[strained cells' stresses (r2SCAN)] Ca2P2Se6 [P21/c]: AMSET input longitudinal modulus = 57 GPa
[r2SCAN] PdPt₃Zn [#11]: real permittivity ε′ at 633 nm = -12, imaginary relative permittivity (2nk) at 633 nm = 23
[r2SCAN+U, by a search for non-collinear orders] MnO₆Os₂ [#162]: total magnetization from a noncollinear calculation = 1.11 μB per formula unit
[r2SCAN] Bi5Ti2O12 [C2/m], (001) surface, ending in Bi over 2 O, Bi and 2 O and, on the other side, ending in BiO2 over 2 O: mean surface excess energy per unit area = 0.30 J m-2, average tensile surface stress (τ11 + τ22)/2 = 0.9 N/m